Computed values

W-phase MgYZn2 / r2SCAN / cell volume: 312.7 Å³ / number of atoms in the cell: 16 / volume per atom: 19.55 Å³
triclinic BiCo2GaO5 [P1] / r2SCAN+U+rVV10 / cell volume (Z = 8): 866.9 Å³
monoclinic ordered Sn0.125Si0.875 [Pm] / PBEsol / cell volume (8 atoms): 172.2 Å³
TiBr4 [Pa-3] / vdW-DF3-opt2 / cell volume (40 atoms): 1340 Å³ / volume per atom: 33.50 Å³
Sc3Ag3Ge2Si [P-62m] / r2SCAN / cell volume: 162.7 Å³ / number of formula units Z: 1 / volume per atom: 18.08 Å³
CoGaS2Cl [C222] / r2SCAN / cell volume: 430.0 Å³ / number of atoms in the cell: 20
Mn2PdAl3 [P4/mmm] / r2SCAN / cell volume (6 atoms): 83.76 Å³
aurostibite (gold diantimonide) / PBE / cell volume: 311.9 Å³ / number of atoms in the cell: 12
InGa3Al3Sb7 [R3m] / PBEsol / cell volume (hexagonal axes): 1245 Å³ / number of formula units Z: 3
ScV5O14 [P4/n] / r2SCAN+U / cell volume (40 atoms): 549.6 Å³
cubic Zn4S3O [P-43m] / PBE / cell volume: 144.0 Å³ / number of formula units Z: 1 / volume per atom: 18.00 Å³
orthorhombic PdS2 [Pbca] / B3LYP (remark: it relaxed far from the starting structure) / cell volume: 486.7 Å³ / number of formula units Z: 4 / volume per atom: 40.56 Å³
trigonal AlBP2 [P-3m1] / LDA / cell volume (8 atoms): 114.8 Å³
rhombohedral Ce2Fe15Ga2 [R-3m] / PBE / cell volume (hexagonal axes): 775.8 Å³ / number of atoms in the cell: 57
tetragonal MgHgTe2 [I-42d] / r2SCAN / cell volume: 554.9 Å³ / number of formula units Z: 4 / volume per atom: 34.68 Å³
Li2InAlSe3S [Cm] / r2SCAN+D3(BJ)-ATM / cell volume: 370.5 Å³ / number of formula units Z: 2
tetragonal Be4ZnTe5 [I-4m2] / PBEsol / cell volume (20 atoms): 464.5 Å³
rhombohedral HfMo2Fe9 [R-3m] / r2SCAN / cell volume (hexagonal axes): 475.2 Å³ / number of atoms in the cell: 36
C40 tantalum disilicide [P6_422] / SevenNet-0 (machine-learned potential) / cell volume: 132.1 Å³ / number of atoms in the cell: 9
hexagonal YGaCO [P6_3mc] / SevenNet-l3i5 (machine-learned potential) / cell volume: 111.6 Å³ / number of formula units Z: 2
orthorhombic Zr2VN3 [Immm] / SevenNet-0 (machine-learned potential) / cell volume (12 atoms): 134.8 Å³ / volume per atom: 11.24 Å³
Ni2CuAl3 [P-3m1] / MACE-MPA-0 (machine-learned potential) / cell volume (6 atoms): 73.70 Å³
orthorhombic CoPtSi [Pnma] / r2SCAN / cell volume: 149.5 Å³ / number of formula units Z: 4 / volume per atom: 12.46 Å³
orthorhombic WNb [Cmmm] / PBEsol / cell volume: 65.57 Å³ / number of atoms in the cell: 4